Calculated properties

DFT (r2SCAN) run on cobalt tungsten silicide (Co2WSi) (space group Cm, monoclinic) finished: cell volume V (24 atoms) = 280.3 Å³, volume per atom = 11.68 Å³
rev-vdW-DF2 run on hafnium tin platinum telluride (HfSnPtTe6) (space group P3m1, trigonal) finished: cell volume V (9 atoms) = 262.7 Å³
DFT (r2SCAN) run on LaTaN2O (space group Fmmm, orthorhombic) finished: cell volume V = 526.0 Å³, number of formula units Z = 8, volume per atom = 13.15 Å³
DFT (r2SCAN) run on intermetallic Mo8Cr (space group I4/mmm, tetragonal) finished: cell volume V = 273.6 Å³, number of formula units Z = 2